At the DFT-r2SCAN level, NiTa₂Si₂ in P4/mbm shows a cell volume V of 141.5 Å³, a number of atoms in the cell of 10 and a volume per atom of 14.15 Å³.

According to HISS, ZnRh₂Cu in I4̄m2 has a volume of the unit cell of 106.1 Å³, a number of atoms in the cell of 8 and a volume per atom of 13.26 Å³.

At the DFT (LDA) level, GeBiSbS₄ in I4̄m2 shows a unit-cell volume (Z = 2) of 315.0 Å³.

At the DFT-HSE06 level, NbTaZnBa₃O₉ in P3m1 shows a cell volume (15 atoms) of 205.4 Å³ and a volume per atom of 13.70 Å³.

At the DFT-r2SCAN level, Rb₃As in P6₃/mmc shows a volume of the unit cell of 343.9 Å³, a number of formula units Z of 2 and a volume per atom of 42.99 Å³.

According to vdW-DF-cx, TiCdBr₆ in R3̄ has a cell volume (hexagonal axes, 24 atoms) of 650.6 Å³.

According to DFT-r2SCAN, YCrF6 in R-3 has a unit cell volume (hexagonal axes) of 362.6 Å³ and a number of atoms in the cell of 24.

At the DFT-PBE level, In₂Au₃PtDy₂ in P4̄m2 shows a unit cell volume of 168.1 Å³ and a number of atoms in the cell of 8.

At the DFT-r2SCAN level, Al₂Au₂La in P4/nmm shows a volume of the conventional unit cell of 208.0 Å³ and a number of atoms in the cell of 10.

At the DFT-PBEsol level, Al₃Ag₄ in Immm shows a unit cell volume (14 atoms) of 224.9 Å³.

At the DFT-PBEsol level, PtSrSbAs in P1̄ shows a unit-cell volume of 383.8 Å³ and a number of formula units Z of 4.

At the HSE06+D3(BJ) level, Mo3WReS9Te in Cm shows a conventional cell volume (Z = 2) of 521.1 Å³ and a volume per atom of 17.37 Å³.

At the DFT-PBEsol level, Zr4CN3 in Cmmm shows a unit-cell volume (16 atoms) of 191.6 Å³.

At the sX-LDA level, AlNF in C2/m shows a unit cell volume of 231.6 Å³ and a number of formula units Z of 4.

At the DFT-r2SCAN level, Ga3AsSb2 in P3m1 shows a unit cell volume (6 atoms) of 160.9 Å³.

At the PET-OMAD-S (machine-learned potential) level, MnTi₇Ge₄ in C2/m shows a cell volume V (24 atoms) of 363.3 Å³.

At the DFT-r2SCAN level, Al6TeSe5 in C2/m shows a volume of the conventional unit cell (Z = 2) of 504.9 Å³.

At the BEEF-vdW level, Os₂BaO₆ in P3̄1m shows a unit-cell volume (Z = 1) of 141.4 Å³.

According to DFT-PBEsol, Lu₂SbTe in C2/m has a volume of the conventional unit cell of 214.1 Å³ and a number of formula units Z of 2.

At the DFT-PBEsol level, Au₂GeO₃ in Imm2 shows a conventional cell volume (12 atoms) of 177.0 Å³.

According to DFT-HSE06, Ba2La2Cu2S4TeSe in Amm2 has a unit-cell volume of 679.7 Å³ and a number of atoms in the cell of 24.

According to DFT-HSE06, Ti3Fe5RuSi2Ge in Cm has a conventional cell volume (24 atoms) of 280.1 Å³ and a volume per atom of 11.67 Å³.

At the DFT (LDA) level, Pt₄Ru₂Sc₃Zr₃ in I4/mmm shows a volume of the unit cell of 406.2 Å³ and a number of atoms in the cell of 24.

According to DFT-PBEsol, HfAg₃NaS₄ in Ima2 has a volume of the unit cell of 852.0 Å³ and a number of atoms in the cell of 36.